Within r²SCAN+rVV10, KPuSe2 in R-3m is found to have a calculated minimum vertical gap between the valence and conduction bands of 0.79 eV and a calculated Eg^SOC of 0.33 eV.